Computed values

At the DFT (r2SCAN) level, Ca<sub>3</sub>Sc<sub>2</sub>Ge<sub>3</sub>O<sub>12</sub> (Ia-3d, No. 230) shows a formation energy per atom of -2.93 eV per atom.
According to DFT-PBEsol, L12 ZnPt<sub>3</sub> has a formation energy per atom of -0.32 eV per atom.
According to DFT (r2SCAN), Li<sub>2</sub>PbTeO<sub>6</sub> (R3, No. 146) has a formation energy per atom of -1.46 eV per atom.
At the DFT (r2SCAN) level, KIr<sub>2</sub>Ge<sub>2</sub> (I4/mmm, No. 139) shows a formation energy per atom of -0.36 eV per atom.